Calculations on monoclinic TiV₂C₃ [C2/m] with r2SCAN yield an interband ε2 (3 eV) of 17 and an interband ε2 (5 eV) of 13.

Calculations on orthorhombic Mg₃Rh₃In₂ [Pmmm] with r2SCAN yield an interband ε2 (3 eV) of 8.9 and an interband ε2 (5 eV) of 7.5.

With r2SCAN, we obtain for tetragonal Pt₇InP₂ [I4/mmm] an interband ε2 (3 eV) of 12 and an interband ε2 (5 eV) of 9.0.

Calculations on hexagonal Ca₂TiIr₃ [P6₃/mmc] with r2SCAN yield an interband ε2 (3 eV) of 15 and an interband ε2 (5 eV) of 7.8.

With r2SCAN, we obtain for monoclinic Ca₃ZnGa₃ [C2/m] an interband ε2 (0.5 eV) of 56, an interband ε2 (0.75 eV) of 30, an interband ε2 (1 eV) of 20, an interband ε2 (1.25 eV) of 20, an interband ε2 (1.5 eV) of 25 and an interband ε2 (2 eV) of 17.

Calculations on hexagonal La₂Ru₁₂P₇ [P-6] with r2SCAN yield an interband ε2 (3 eV) of 18 and an interband ε2 (5 eV) of 9.9.

Calculations on tetragonal La₂ScPd₄Al₃ [P-4m2] with r2SCAN yield an interband ε2 (3 eV) of 8.2 and an interband ε2 (5 eV) of 7.1.

Calculations on tetragonal SrAu₂In₆ [P4/mmm] with r2SCAN yield an interband ε2 (0.5 eV) of 77, an interband ε2 (0.75 eV) of 92, an interband ε2 (1 eV) of 78, an interband ε2 (1.25 eV) of 55, an interband ε2 (1.5 eV) of 38 and an interband ε2 (2 eV) of 19.